Simulation summary

compound	space group	theory	remark	enthalpy of mixing ΔH_mix from the P4/nmm end members SrAu3Ga and SrPd3Ga [meV/atom]
Sr2PdAu5Ga2	P4mm	DFT-PBEsol	doubtful: the cell and its end members may not have kept one structure	2.102